Calculated properties

| formula | space group | system | method | remark | result |
|---|---|---|---|---|---|
| NbTcS4 | Pmma | temperature: 300 | Boltzmann equation in r2SCAN+rVV10 | relaxed again to a volume 8% larger than its try's | average lattice thermal conductivity at room temperature from the Boltzmann transport equation with r2SCAN 48.84 W/m·K; lowest directional κL at room temperature (r2SCAN+vdW) 3.35 W/m·K; κph anisotropy ratio (max/min, 300 K, r2SCAN-BTE) 22.40; mean fractional phonon linewidth ⟨Γ/ω⟩ at room temperature from vdW-corrected r²SCAN 0.2 %; coherence fraction κC/(κP + κC) at room temperature from r2SCAN BTE calculations 0.14 % |
| rhombohedral Ba3LaBi3 | R3c | temperature: 300 | Boltzmann equation in r2SCAN | - | average lattice thermal conductivity at room temperature from the Boltzmann transport equation with r2SCAN 0.94 W/m·K; r2SCAN BTE phonon thermal conductivity κph in the direction of poorest heat conduction at room temperature 0.92 W/m·K; κph anisotropy ratio (max/min, 300 K, r2SCAN-BTE) 1.08; average phonon linewidth-to-frequency ratio at room temperature from the Boltzmann transport equation with r2SCAN 1.60 %; coherence fraction κC/(κP + κC) at room temperature from r2SCAN BTE calculations 14.26 % |